DFT results

compound & space group & theory & result \\
\hline
trigonal ZrTi$_2$Mo$_3$N$_6$ & P3m1 & r2SCAN & unit-cell volume 122.0 Å³; number of formula units Z 1 \\
SnO2 & P6222 & optB86b-vdW & unit-cell volume (Z = 3) 204.5 Å³; volume per atom 22.73 Å³ \\
tetragonal CaCu$_2$SiTe$_4$ & I$\bar{4}$2m & r2SCAN & unit-cell volume (16 atoms) 472.6 Å³; volume per atom 29.54 Å³ \\
orthorhombic LiSi$_3$N$_4$ & Cmc2$_1$ & r2SCAN & unit-cell volume (64 atoms) 672.0 Å³ \\
tetragonal Ba$_2$MnZnSb$_2$F$_2$ & P$\bar{4}$m2 & r2SCAN & unit-cell volume 195.4 Å³; number of formula units Z 1 \\
Sc3Al3C & Fd-3m & r2SCAN & unit-cell volume (Z = 16) 1888 Å³ \\
MgIn2P12N22 & Pm & r2SCAN & unit-cell volume (37 atoms) 485.4 Å³ \\
NaBiS2 & P4/mmm & PBE+D3(BJ) & unit-cell volume 91.04 Å³; number of atoms in the cell 4 \\
trigonal VSnS$_2$Se$_2$ & P$\bar{3}$m1 & LDA & unit-cell volume 120.6 Å³; number of atoms in the cell 6 \\
tetragonal TiSiO$_4$ (titanium orthosilicate) & I$\bar{4}$ & MACE-MPA-0 (machine-learned potential) & unit-cell volume 231.6 Å³; number of formula units Z 2; volume per atom 19.30 Å³ \\
Ba2LuTaO6 & Fm-3m & MACE-MPA-0+D3(BJ) (machine-learned potential) & unit-cell volume (Z = 4) 590.9 Å³ \\
orthorhombic calcium chloride & Pnnm & PBEsol & unit-cell volume 164.2 Å³; number of atoms in the cell 6; volume per atom 27.37 Å³ \\
triclinic PtGa$_2$SiS$_6$ & P$\bar{1}$ & HSE06+D3 & unit-cell volume (Z = 4) 806.4 Å³; volume per atom 20.16 Å³ \\
monoclinic AgAu$_4$In & C2/m & r2SCAN & unit-cell volume (12 atoms) 216.7 Å³ \\
rhombohedral Mg$_2$Am$_3$Sb$_3$O$_{14}$ & R$\bar{3}$m & r2SCAN & unit-cell volume (hexagonal axes) 832.9 Å³; number of formula units Z 3 \\
tetragonal RuSi (ruthenium monosilicide) & P4/nmm & PBEsol & unit-cell volume (4 atoms) 52.33 Å³ \\
La5NiSn2 & Pbam & r2SCAN & unit-cell volume (Z = 2) 508.8 Å³ \\
monoclinic Ga$_2$Al$_2$As$_3$Sb & C2 & r2SCAN & unit-cell volume 388.9 Å³; number of atoms in the cell 16 \\
rhombohedral SrCaTeSe & R3m & r2SCAN+rVV10 & unit-cell volume (hexagonal axes) 373.6 Å³; number of formula units Z 3; volume per atom 31.13 Å³ \\
orthorhombic Cs$_2$MnAs$_2$ & Cmcm & PBE & unit-cell volume 704.8 Å³; number of atoms in the cell 20 \\
WC-type HfS & P-6m2 & mBEEF & unit-cell volume (Z = 1) 33.43 Å³ \\
ordered Hf$_{0.5}$Zr$_{0.5}$O$_2$ & Pmmn & PBEsol & unit-cell volume 131.6 Å³; number of atoms in the cell 12; volume per atom 10.97 Å³ \\
defect chalcopyrite HgAl$_2$Te$_4$ & - & PET-OMAD-S (machine-learned potential) & unit-cell volume 442.4 Å³; number of formula units Z 2 \\
monoclinic Ba$_2$MnNpS$_6$ & C2/m & r2SCAN & unit-cell volume 491.2 Å³; number of formula units Z 2 \\
Ti2CN & P4/nmm & r2SCAN & unit-cell volume 156.6 Å³; number of atoms in the cell 16 \\
h-magnesium oxide & - & HSE06 & unit-cell volume (Z = 2) 43.95 Å³; volume per atom 10.99 Å³ \\
orthorhombic SrTiSi$_2$O$_7$ & Cmcm & HSE06 & unit-cell volume (44 atoms) 552.2 Å³ \\
TiW2MoSi8 & Cmmm & r2SCAN & unit-cell volume 324.3 Å³; number of formula units Z 2 \\
hexagonal NiAuCo$_3$In & P$\bar{6}$m2 & PBEsol & unit-cell volume (6 atoms) 79.33 Å³; volume per atom 13.22 Å³ \\
trigonal Ir$_7$Rh$_2$ & P$\bar{3}$1m & optB88-vdW & unit-cell volume (9 atoms) 130.9 Å³; volume per atom 14.54 Å³ \\
orthorhombic Sc$_2$GaAl$_2$As$_5$ & Imm2 & LDA & unit-cell volume (20 atoms) 480.3 Å³ \\
tetragonal Mn$_4$Fe$_2$SnSi & P$\bar{4}$m2 & r2SCAN & unit-cell volume 111.0 Å³; number of formula units Z 1 \\